Calculated properties

DFT-PBEsol gives BaZn2F6 [P-3m1] a unit cell volume (Z = 2) of 246.5 Å³.